Computed values

Calculations on Cd₂Be₅Te₇ (R3m, no. 160) with MACE-MPA-0 (machine-learned potential) (remark: without LO-TO splitting) yield a highest phonon wavenumber at q = 0 (without LO–TO splitting) of 500 cm⁻¹.
With DFT (r2SCAN), we obtain for LaAgMo₂O₈ (I4̄, no. 82) (temperature: 300 K) a κL along a in a single 100 nm grain of 1.5 W/mK, a phonon thermal conductivity in the b direction inside one 100 nm grain of 1.5 W/mK and a lattice contribution to the thermal conductivity along c within one grain of size 100 nm of 1.4 W/mK.
Calculations on Cs₃NpF₇ (Cm, no. 8) with r²SCAN+U yield a magnetization of 0.13 T.
Calculations on Y₁₀Bi₃Sb₃ (P6̄2m, no. 189) with r²SCAN+rVV10 yield a total spin mag. moment incl. SO coupling of 2.68 μB per formula unit.
Calculations on MgTi₂O₄ (R3m, no. 160) with DFT (r2SCAN) yield a formation energy per atom of -3.1 eV/atom.
With DFT (r2SCAN), we obtain for BiRuTe (P2₁/c, no. 14) (temperature: 600 K) a lattice contribution to the thermal conductivity parallel to a of 5.2 W/mK, a b-axis lattice thermal conductivity of 5.3 W/mK and a c-axis phonon thermal conductivity kph of 5.4 W/mK.
With DFT (r2SCAN), we obtain for GdTa₇O₁₉ (P6̄c2, no. 188) (temperature: 300 K) a phonon frequency at which cumulative κ_lat reaches 50% of the total of 37 cm⁻¹ and a phonon frequency at which cumulative κ_lat reaches 90% of the total of 169 cm⁻¹.
With DFT (r2SCAN), we obtain for the (10-12) surface of MnFe6 (P-6m2) a surface energy γ of 2.0 J m-2.
With r²SCAN+rVV10, we obtain for LuTe (P63/mmc) a bulk elastic modulus of 72 GPa.
Calculations on O on the Cl site in Suzuki-type Na₆CdCl₈ (Wyckoff 24e, x = 0.24, y = 0, z = 0) with r²SCAN with HSE06 band edges yield a spectral width of the emission at T = 300 K (e⁻ capture, initial q = 0) of 0.70 eV.
With DFT (r2SCAN), we obtain for CsRbGd₂O₄ (P6̄m2, no. 187) a Weiss constant θ of -24 K.
With hybrid DFT (HSE06), we obtain for Cu₄TiTeSe₃ (R3m, no. 160) a calculated bandgap of 1.9 eV.